First-principles data

| Compound | Symmetry | System | Functional | Remark | Result |
|---|---|---|---|---|---|
| ordered In0.25Ga0.75Se | #186 | - | r²SCAN+rVV10 | - | elastic constant (C11) 93.2 GPa; elastic constant (C12) 26.7 GPa; elastic constant (C13) 10.5 GPa; elastic constant (C33) 33.8 GPa; elastic constant (C44) 9.2 GPa |
| SiS2(100) with an YIr2(111) overlayer | - | - | r²SCAN+rVV10 | - | shortest distance across 2.26 Å |
| amorphous silicon-oxygen (33.3 at.% Si and 66.7 at.% O) | - | substitutional N impurity at the O site, mean value for the sites sampled | HSE06 | this method failed its lab check; a learned potential made the glass; HSE06 spreads holes too much in silica | effective correlation energy U (charge 0) 2.64 eV |
| Ra3MnSn2O9 | #164 | - | r²SCAN+U | - | electron mass (in the ab plane) 0.59 m_e; electron mass (along c) 0.55 m_e |
| LaRh2Si2N | #139 | (100) in-plane biaxial strain of +1.5% | r²SCAN+SOC | - | calculated band gap 0.00 eV |
| Ta2CdC | R-3m | - | PBEsol | - | net moment 0.00 μB per atom |
| Mg3HgSe4 | P-43m | electrons | r²SCAN with spin–orbit coupling | - | highest power factor over relaxation time (300 K) 1.7 ×10¹⁰ W/(m K² s); highest power factor over relaxation time (600 K) 5.7 ×10¹⁰ W/(m K² s); highest power factor over relaxation time (900 K) 12 ×10¹⁰ W/(m K² s) |
| CuAl(SO4)2 | C2/m | - | r2SCAN | - | electrons per atom (filled shells, O 2p) 4.7; band centre from the valence band top (filled shells, O 2p) -5.67 eV |
| BaCu2Al | #194 | - | r2SCAN | - | unscreened plasma energy of free electrons 4.93 eV; least unscreened plasma energy over polarisations 2.20 eV; lowest plasmon 2.91 eV; width of clear window above plasmon 0.00 eV; plasmonic quality −ε1/ε2 at 633 nm 1.0; sunlight absorbed by an opaque piece 38 % |
| La8AsTe4S3 | #166 | - | r²SCAN+rVV10 | - | quadrupole coupling size (S) 0.454 MHz; highest NQR line (S) 0.238 MHz |
| ordered Cd0.6Zn0.4S0.2Te0.8 | #8 | - | GW (G0W0@r²SCAN) | - | calculated band gap 1.75 eV |
| C10H11CoNO8 | #4 | - | r²SCAN+rVV10 | - | elastic constant (C44) 24.3 GPa; elastic constant (C55) 25.8 GPa; elastic constant (C66) 19.8 GPa; elastic constant (C15) 16.5 GPa; elastic constant (C25) 0.9 GPa; elastic constant (C35) 22.7 GPa |